Calculated properties

| crystal | symmetry | case | functional | result |
|---|---|---|---|---|
| Hf3MoRu2 | P4/mmm, No. 123 | - | PET-OMAD-S (machine-learned potential) | formation energy -0.51 eV per atom |
| KNpO3 | Pnma, No. 62 | - | r2SCAN+U | energy above hull 25 meV/atom; density 6.76 g/cm³ |
| YMgGaSn | Pmmm, No. 47 | - | r²SCAN | states at the Fermi level per eV per atom of its element (Y 4d) 0.56; states at the Fermi level per eV per atom of its element (Ga 4s) 0.10; states at the Fermi level per eV per atom of its element (Ga 4p) 0.30; states at the Fermi level per eV per atom of its element (Sn 5s) 0.046; states at the Fermi level per eV per atom of its element (Sn 5p) 0.33 |
| Zr3TaTe8 | R-3m, No. 166 | - | r2SCAN+rVV10 | states at the Fermi level per eV per atom of its element (Zr 4d) 0.62; states at the Fermi level per eV per atom of its element (Ta 5d) 1.26; states at the Fermi level per eV per atom of its element (Te 5s) 0.007; states at the Fermi level per eV per atom of its element (Te 5p) 0.17 |
| Sr3Au4Zn2In2 | P-3m1, No. 164 | - | r²SCAN | resistivity times mean free path along worst axis 33.9 ×10⁻¹⁶ Ω m² |
| TlCr3S5 | C2/m | at 300 K | r²SCAN | median speed (heat carriers along the worst direction) 0.94 km/s; median lifetime (heat carriers along the worst direction) 4.6 ps |
| La5Al12 | Pmmm | - | r²SCAN | magnetic moment 0.00 μB per atom |
| Cs2Ag2MgBr6 | R-3m, No. 166 | - | r2SCAN+rVV10 | electron effective mass 0.29 electron masses |